Calculated properties

Task: estimate the GW (G₀W₀@r2SCAN) result for GeSF2 (I-4m2, #119) (start: r²SCAN).
Answer: calculated band gap 2.79 eV

Task: estimate the PBEsol result for NbTaSi (Ima2).
Answer: calculated band gap 0.00 eV

Measurements on unstrained SiC (β (cubic, diamond-type), F-43m) find a band gap of 2.2 eV.
Q: What does GW (G₀W₀@PBE) give for 3C-SiC (uniaxially strained by +2.4% along [110])?
A: The calculated band gap is 1.98 eV.

Task: estimate the PBE result for TiSiO4 (Cmmm).
Answer: calculated band gap 1.03 eV

Measurements on BaSnO3 (Pm-3m) find a band gap of 3.1 eV (perovskite).
Task: estimate the HSE06@PBE result for cubic BaSnO3 (Pm-3m).
Answer: calculated band gap 2.58 eV

Experiment gives unstrained InP (zincblende, F-43m) a band gap of 1.42 eV (direct).
Q: What does AM05 give for zincblende InP (F-43m, #216) ((001) in-plane biaxial strain of +0.75%)?
A: The calculated band gap is 0.56 eV.

Task: estimate the HSE06 result for Na3GaTeO6 (C2, #5).
Answer: calculated band gap 4.49 eV

Task: estimate the HSE06 result for RbO3Cl (R3m, #160).
Answer: calculated band gap 6.85 eV

Task: estimate the r2SCAN result for K2CoH5 (P4/mmm, #123).
Answer: calculated band gap 0.99 eV

Q: What does HSE06 give for NaAuBr2 (Pmmn)?
A: The calculated band gap is 3.75 eV.

Q: What does HSE06 give for Cs2PdC2 (P-3m1, #164)?
A: The calculated band gap is 2.58 eV.

Task: estimate the revTPSS result for Ni3Se2 (R32, #155) (with the lattice vectors of Ni3S2).
Answer: calculated band gap 0.00 eV